GGA-PBEsol run on YLuO3 in Pnma finished: unit-cell volume = 265.5 Å³, number of atoms in the cell = 20
BEEF-vdW run on LaAuSb in P3m1 finished: unit-cell volume = 83.63 Å³, number of formula units Z = 1, volume per atom = 27.88 Å³